## Cu3Au-type Cu3Pt
LAK results
volume of the conventional unit cell: 52.71 Å³
number of formula units Z: 1

## InKS2 in I-4m2
DFT (r2SCAN) results
volume of the conventional unit cell (8 atoms): 209.0 Å³

## W3Ta5 in P4/mmm
SevenNet-l3i5 (machine-learned potential) results
unit cell volume (8 atoms): 138.9 Å³
volume per atom: 17.37 Å³

## CoMgCuO3 in Cm
r²SCAN+U results
cell volume V: 231.8 Å³
number of formula units Z: 4